Simulation summary

r2SCAN predicts that ThCr2Si2-type NpCo2Si2 (remark: not the ground state) has a magnetic moment of 3.93 μB/formula unit. r2SCAN gives ScAu2Al [Fm-3m] a net moment of 0.00 μB/formula unit. r2SCAN predicts that FeGa [R-3m] has a net moment of 2.35 μB/formula unit. r²SCAN+rVV10 gives Ag2TaNbTe5 [P1] a total spin moment of 0.00 μB/formula unit. HSEsol predicts that Ag8Ga7AlTe8S8 [P1] has a total spin moment per formula unit of 0.00 μB. r2SCAN gives Ti2CBi [P6_3/mmc] a total magnetic moment per formula unit of 0.00 μB. r2SCAN gives Hf3BeIn [Pm-3m] a magnetic moment of 0.00 μB/formula unit. r²SCAN+rVV10 predicts that InAl2P3 [Imm2] has a total magnetic moment of 0.00 μB per formula unit.